## MgMnSe₂ [P4̄m2, No. 115]
DFT (r2SCAN) results
net moment per formula unit: 0.00 μB

## CaBi₂O₄ [I4/mmm, No. 139]
r²SCAN+rVV10 results
net moment per formula unit: 0.00 μB